Simulation summary

Formula  Symmetry  Case  Method  Lattice specific heat C_v at 298 K (harmonic phonons, ML potential) [J/(mol K)]
Ba₂NiMnO₆  R-3m  -  PET-OMat, harmonic, at constant volume, on a structure that the potential relaxed and DFT didn't  207
KMg2Zn2P3  R-3m  -  a learned potential, harmonic, at constant volume, on a structure that the potential relaxed and DFT didn't  182.4
Mg₂B₃H₁₃  C2  -  a learned potential, harmonic, at constant volume, on a structure that the potential relaxed and DFT didn't  184
LiWH₄  I4₁/amd  element: H  PET-MAD, harmonic, at constant volume, on a structure that the potential relaxed and DFT didn't  57.0
SrAg₂SnSe₄  I222  element: Sr  a learned potential, harmonic, at constant volume, on a structure that the potential relaxed and DFT didn't  192.8
TlAl2TeBr5  Pm  -  a learned potential, harmonic, at constant volume, on a structure that the potential relaxed and DFT didn't  210.6
TlGe₂SbSe₆  P1  element: Tl  a learned potential, harmonic, at constant volume, on a structure that the potential relaxed and DFT didn't  237
YBO₃ (yttrium borate)  C2/c  -  a learned potential, harmonic, at constant volume, on a structure that the potential relaxed and DFT didn't  76.5
Te₂Cl (ditellurium chloride)  C2/m  -  a learned potential, harmonic, at constant volume, on a structure that the potential relaxed and DFT didn't  72.9
PtSnSe  Pmn2₁  element: Sn  a learned potential, harmonic, at constant volume, on a structure that the potential relaxed and DFT didn't  71.1
Sr₂PdC₃  P-3m1  -  a learned potential, harmonic, at constant volume, on a structure that the potential relaxed and DFT didn't  100.8
RaCuScSe₃  Cmcm  -  PET-MAD, harmonic, at constant volume, on a structure that the potential relaxed and DFT didn't  144.6
Sm₃Hg₅  Cmcm  -  PET-OMat, harmonic, at constant volume, on a structure that the potential relaxed and DFT didn't  197.6
Ti₄NiH₅  Imm2  element: H  a learned potential, harmonic, at constant volume, on a structure that the potential relaxed and DFT didn't  125
CsCdP  Cmcm  -  a learned potential, harmonic, at constant volume, on a structure that the potential relaxed and DFT didn't  71.4
Cs₂KIrCl₆  Fm-3m  element: Cs  a learned potential, harmonic, at constant volume, on a structure that the potential relaxed and DFT didn't  235
CaMgOsH6  F-43m  element: H  a learned potential, harmonic, at constant volume, on a structure that the potential relaxed and DFT didn't  110.7
BaSr₂S₃  P6₃/mmc  -  PET-MAD, harmonic, at constant volume, on a structure that the potential relaxed and DFT didn't  142.2
PtSeS  R3m  -  a learned potential, harmonic, at constant volume, on a structure that the potential relaxed and DFT didn't  67.8
NbFeP  Pnma  -  a learned potential, harmonic, at constant volume, on a structure that the potential relaxed and DFT didn't  63.9
LiCu5Be(BF4)F12  P1  -  PET-OMat, harmonic, at constant volume, on a structure that the potential relaxed and DFT didn't  482
SrCdAsH  P3m1  -  a learned potential, harmonic, at constant volume, on a structure that the potential relaxed and DFT didn't  79.6
ordered YSn₀.₇₅Si₀.₂₅  Amm2  -  PET-OMAD, harmonic, at constant volume, on a structure that the potential relaxed and DFT didn't  47.8
GdMgOsH₆  F-43m  element: H  a learned potential, harmonic, at constant volume, on a structure that the potential relaxed and DFT didn't  114.3
RbVWO₆  Cc  element: Rb  a learned potential, harmonic, at constant volume, on a structure that the potential relaxed and DFT didn't  167.4
BaMg₅Sb₄  I-4m2  element: Ba  a learned potential, harmonic, at constant volume, on a structure that the potential relaxed and DFT didn't  235
TlUVO₆  P2₁/c  -  PET-OMat, harmonic, at constant volume, on a structure that the potential relaxed and DFT didn't  178.2
Li₂CdCl₄  P2₁/m  -  a learned potential, harmonic, at constant volume, on a structure that the potential relaxed and DFT didn't  161.7
Nb₃SnH₂  P4₂/mmc  element: H  a learned potential, harmonic, at constant volume, on a structure that the potential relaxed and DFT didn't  98.4
Gd2OsH6  Fm-3m  element: H  a learned potential, harmonic, at constant volume, on a structure that the potential relaxed and DFT didn't  111.6
NaCa₄B₃O₉  C2  -  a learned potential, harmonic, at constant volume, on a structure that the potential relaxed and DFT didn't  287
Sr₂HfZrO₆  P2₁/c  -  a learned potential, harmonic, at constant volume, on a structure that the potential relaxed and DFT didn't  203